Calculated properties

compound & space group & case & functional & remark & result \\
\hline
SrZnNpO$_5$ & C2/c & - & r²SCAN+U & - & ⟨V$_{Bader}$⟩(Sr) 18.1 Å³; ⟨V$_{Bader}$⟩(Zn) 11.4 Å³; ⟨V$_{Bader}$⟩(Np) 14.0 Å³; ⟨V$_{Bader}$⟩(O) 15.7 Å³ \\
amorphous As-Te-Ge (35 at.% Te and 28 at.% Ge, balance As) & - & - & r²SCAN+rVV10 & a learned potential made the glass & mass density (ρ) 5.229 g/cm³; Young's modulus 29.584 GPa; average atomic coordination 2.943; mean bond length 2.576 Å; energy of formation ΔE$_f$ 0.082 eV/atom \\
Sr$_6$YAl(BO$_3$)$_6$ & R$\bar{3}$ & Mg-for-Y substitution (MgY) & r²SCAN with HSE06 band edges & further charges may be stable & full width at half maximum of the emission band at 300 K for electron capture at charge 0 0.82 eV \\
Mg$_3$Pt$_2$Zn$_4$ & P$\bar{3}$m1 & - & DFT-r2SCAN & - & L* value 76; a* value 21; yellowness (b*) 9; CIELAB chroma C* 23 \\